Calculated properties

Q: What does MACE-MPA-0 (machine-learned potential) give for monoclinic Ag6AsPS8 in No. 6?
A: The unit cell volume (16 atoms) is 365.6 Å³.